{"compound": "rocksalt NbC", "method": "DFT (r2SCAN)", "cohesive energy [eV per atom]": 7.66, "expt.": "cohesive energy 8.25 eV per atom (NaCl type)"}